Calculated properties

Compound & Space group & Theory & Remark & Result \\
\hline
Hf4MoGa & P4/mcc & PBEsol & - & unit cell volume 233.6 Å³; number of formula units Z 2 \\
WVO4 & Pnc2 & PBEsol & doubtful & unit cell volume (12 atoms) 124.3 Å³ \\
InSc2LaN4 & Pmmm, no. 47 & PBEsol & - & volume of the conventional unit cell (8 atoms) 107.0 Å³; volume per atom 13.38 Å³ \\
Ti2PbSrO6 & P4/mmm, no. 123 & PBE & - & volume of the unit cell (Z = 1) 123.1 Å³; volume per atom 12.31 Å³ \\
AgBaTeBr & P4/nmm, no. 129 & r2SCAN+rVV10 & - & conventional cell volume 241.3 Å³; number of atoms in the cell 8 \\
TmAG (Al5Tm3O12) & - & r2SCAN & - & volume of the conventional unit cell (160 atoms) 1683 Å³; volume per atom 10.52 Å³ \\
Na8OBr3Cl3 & R-3m & r2SCAN+rVV10 & - & cell volume V (hexagonal axes) 1092 Å³; number of atoms in the cell 45 \\
Cs2In2Te6O16 & P-1, no. 2 & HSE06 & - & conventional cell volume 491.7 Å³; number of atoms in the cell 26; volume per atom 18.91 Å³ \\
VLiRb2Cl6 & R-3m, no. 166 & r2SCAN+U & - & volume of the conventional unit cell (hexagonal axes, Z = 6) 1509 Å³; volume per atom 25.15 Å³ \\
AlGaAs2 & P3m1, no. 156 & PBEsol & - & unit cell volume 273.8 Å³; number of formula units Z 3 \\
Cd2MnTe3 & P3m1 & r2SCAN+rVV10 & - & cell volume 200.2 Å³; number of atoms in the cell 6 \\
BiPd2Ca2 & C2/c, no. 15 & r2SCAN & - & unit cell volume (Z = 4) 467.7 Å³ \\